Computed values

crystal	space group	functional	remark	result
CoTi2Si2	C2/m	r²SCAN	-	elastic modulus c11 294 GPa; elastic modulus c12 142 GPa; elastic modulus c13 83.2 GPa; elastic modulus c22 253 GPa; elastic modulus c23 95.7 GPa; elastic modulus c33 321 GPa
MgCaSi2P4	I-4	r²SCAN	elastically unstable	elastic modulus c11 151 GPa; elastic modulus c12 53.8 GPa; elastic modulus c13 52.1 GPa; elastic modulus c33 47.3 GPa; elastic modulus c44 38.8 GPa; elastic modulus c66 -2.9 GPa
GaZn2NiLa	Imm2	r²SCAN	-	elastic modulus c11 129 GPa; elastic modulus c12 45.3 GPa; elastic modulus c13 85.3 GPa; elastic modulus c22 134 GPa; elastic modulus c23 74.8 GPa; elastic modulus c33 107 GPa
MnCuGeS4	Imma	r²SCAN	-	elastic modulus c11 135 GPa; elastic modulus c12 32.9 GPa; elastic modulus c13 64.2 GPa; elastic modulus c22 142 GPa; elastic modulus c23 72.8 GPa; elastic modulus c33 114 GPa